Computed values

With HSE06 + spin-orbit coupling, we obtain for conduction electrons in P2 S6 Sn1 in R3, rhombohedral a S (600 K, doping 1e+18 cm⁻³) of -568 μV/K, a S (600 K, doping 1e+19 cm⁻³) of -375 μV/K, a S (600 K, doping 1e+20 cm⁻³) of -217 μV/K and a S (600 K, doping 1e+21 cm⁻³) of -107 μV/K.

With r2SCAN, we obtain for B3 In1 O6 in R-3, rhombohedral a G of 22 GPa and an elastic modulus (E) of 58 GPa.

Calculations on Sc2O3 in R-3c with r2SCAN yield a hole effective mass in the ab plane of 6.8 mₑ and an effective mass of holes in the c direction of 3.8 mₑ.

With r²SCAN shifted to the HSE06 gap, we obtain for Cd1 O6 Pb1 Y2 in R3, rhombohedral an ordinary refractive index at 589 nm of 2.20 and a refractive index for 589 nm light polarised parallel to the c-axis of 2.14.

With r2SCAN, we obtain for Cu2 Ti2 Zn1 in I4/mmm, tetragonal a minimum Cu–Zn interatomic distance of 2.55 Å and a minimum Ti–Cu interatomic distance of 2.66 Å.

With r²SCAN+rVV10, we obtain for Ba2 Mg1 P2 in Ibam, orthorhombic a Ba-site V_zz of -7.55 ×10²¹ V/m², a Ba quadrupolar asymmetry parameter η_Q of 0.14, a magnitude of the Ba quadrupole coupling constant of 43.1 MHz, a Ba NQR frequency ν_NQR (highest line) of 21.6 MHz, a Mg-site V_zz of -0.44 ×10²¹ V/m² and a Mg quadrupolar asymmetry parameter η_Q of 0.99.

Calculations on Ca2ZnSi2O7 in P-421m with r2SCAN yield a powder SHG coefficient of 0.05 pm/V, a maximum SHG coefficient d for parallel pump and harmonic polarizations of 0.07 pm/V and a Miller's delta of 0.008 pm/V.

With PBEsol, we obtain for MgV2B6 in P6/mmm a density of states N(E) averaged over approximately E_F ± 0.2 eV of 0.257 states/eV per atom, a polycrystalline shear modulus in the Voigt-Reuss-Hill approximation of 233.9 GPa, a VRH Young's modulus of 532.4 GPa, a C11 of 634.3 GPa, a C12 of 81.21 GPa and a C13 of 94.78 GPa.

With r²SCAN+rVV10, we obtain for TiN(100) [Fm-3m] on Rb₂PtS₂(011) [Immm] (remark: this method failed a lab check: work of separation) a work of separation of 0.483 J m-2.

With r2SCAN, we obtain for Cu1 Zn11 Zr1 in C2/m, monoclinic an Im ε_inter at ħω = 0.5 eV of 73, an Im ε_inter at ħω = 0.75 eV of 53, an Im ε_inter at ħω = 1 eV of 39, an Im ε_inter at ħω = 1.25 eV of 28, an Im ε_inter at ħω = 1.5 eV of 25 and an Im ε_inter at ħω = 2 eV of 22.

Calculations on interstitial Cu in SrCuAs in P63/mmc with r²SCAN with HSE06 band edges yield a trap level E_t − E_v (-/+) of 0.26 eV and a trap depth E_c − E_t (-/+) of 0.27 eV.

Calculations on La1 Sc1 Sn1 in P4/nmm, tetragonal with r2SCAN yield a magnitude of the La spin magnetic moment with spin-orbit coupling of 0.35 Bohr magnetons, a magnitude of the Sc spin magnetic moment with spin-orbit coupling of 0.63 Bohr magnetons and a net spin moment μ_S from a spin-orbit calculation of 1.86 μB per formula unit.